Simulation summary

At the DFT (r2SCAN) level, Sc10In3Te3 (No. 189) shows a states at the Fermi level of 0.49 per eV per atom. According to DFT (r2SCAN), Sc2RhGa3 (No. 194) has a states at the Fermi level of 0.25 per eV per atom.